DFT results

With DSH, we obtain for monoclinic cadmium metaniobate (CdNb<sub>2</sub>O<sub>6</sub>) [C2/m, monoclinic] ((001) plane strained biaxially by -1.2%) a strong-absorption onset (α = 10 μm⁻¹) of 6.592 eV, a spectral reflectance at 589 nm of 11.32 %, an index of refraction n for 589 nm light of 2.014, an imaginary refractive index (589 nm) of 0.000, an index of refraction n for 193 nm light of 2.788 and an imaginary refractive index (193 nm) of 0.049. Calculations on monoclinic Au<sub>2</sub>CdSiS<sub>3</sub>Se [Cm, monoclinic] with DFT (r2SCAN) yield a strong-absorption onset (α = 10 μm⁻¹) of 2.660 eV, a spectral reflectance at 589 nm of 27.07 %, an index of refraction n for 589 nm light of 3.157, an index of refraction n for 193 nm light of 2.092 and an imaginary refractive index (193 nm) of 1.743. With DFT (PBEsol), we obtain for tetragonal germanium diselenide (GeSe<sub>2</sub>) [P4<sub>1</sub>2<sub>1</sub>2, tetragonal] (+1.5% shear deformation between [100] and [001]) a strong-absorption onset (α = 10 μm⁻¹) of 1.677 eV, a spectral reflectance at 589 nm of 41.56 %, an index of refraction n for 589 nm light of 3.824, an imaginary refractive index (589 nm) of 1.705, an index of refraction n for 193 nm light of 1.831 and an imaginary refractive index (193 nm) of 2.017. Measurements on unstrained GeSe2 (phase not stated) find a refractive index of 2.65 (at 589 nm, least principal value). Calculations on trigonal LaAgSe<sub>2</sub>O<sub>8</sub> [P-3m1, trigonal] with DFT (PBEsol) yield a strong-absorption onset (α = 10 μm⁻¹) of 3.402 eV, a spectral reflectance at 589 nm of 13.41 %, an index of refraction n for 589 nm light of 2.155, an imaginary refractive index (589 nm) of 0.040, an index of refraction n for 193 nm light of 2.201 and an imaginary refractive index (193 nm) of 0.832. Calculations on AuS2Cl [C2221] with DFT (LDA) yield a strong-absorption onset (α = 10 μm⁻¹) of 1.289 eV, a spectral reflectance at 589 nm of 46.25 %, an index of refraction n for 589 nm light of 2.849, an imaginary refractive index (589 nm) of 2.527, an index of refraction n for 193 nm light of 1.985 and an imaginary refractive index (193 nm) of 1.433. With r2SCAN+D3(BJ), we obtain for tetragonal Ga<sub>2</sub>SiSe [I-42d, tetragonal] a strong-absorption onset (α = 10 μm⁻¹) of 2.056 eV, a spectral reflectance at 589 nm of 40.92 %, an index of refraction n for 589 nm light of 4.472, an imaginary refractive index (589 nm) of 0.581, an index of refraction n for 193 nm light of 1.299 and an imaginary refractive index (193 nm) of 2.561. With hybrid DFT (HSE06), we obtain for cubic Ca<sub>2</sub>AlTaO<sub>6</sub> [Fm-3m, cubic] (fixed Sr<sub>2</sub>AlTaO<sub>6</sub> cell) a strong-absorption onset (α = 10 μm⁻¹) of 5.979 eV, a spectral reflectance at 589 nm of 10.47 %, an index of refraction n for 589 nm light of 1.957, an imaginary refractive index (589 nm) of 0.000, an index of refraction n for 193 nm light of 3.116 and an imaginary refractive index (193 nm) of 0.675. With HSEsol, we obtain for trigonal Bi<sub>2</sub>CN<sub>2</sub>O<sub>2</sub> [P-3m1, trigonal] a strong-absorption onset (α = 10 μm⁻¹) of 3.321 eV, a spectral reflectance at 589 nm of 19.08 %, an index of refraction n for 589 nm light of 2.551, an imaginary refractive index (589 nm) of 0.000, an index of refraction n for 193 nm light of 2.490 and an imaginary refractive index (193 nm) of 2.147. Calculations on rhombohedral CaPO<sub>3</sub> [R-3, rhombohedral] with hybrid DFT (HSE06) yield a strong-absorption onset (α = 10 μm⁻¹) of 3.717 eV, a spectral reflectance at 589 nm of 15.81 %, an index of refraction n for 589 nm light of 2.320, an imaginary refractive index (589 nm) of 0.000, an index of refraction n for 193 nm light of 1.849 and an imaginary refractive index (193 nm) of 0.888.